Calculated properties

We ran PBE+U on V$_3$Fe$_2$PbO$_8$ in Ama2 and found that its unit cell volume is 865.2 Å³, its number of formula units Z is 4 and its volume per atom is 15.45 Å³.